Simulation summary

With DFT-PBEsol, we obtain for AgSeO₃ (P2₁/m, No. 11) (+4.5% biaxial strain in the (001) plane, other dimensions held) a lowest optical phonon at the zone centre (negative if imaginary) of -234.9 cm⁻¹.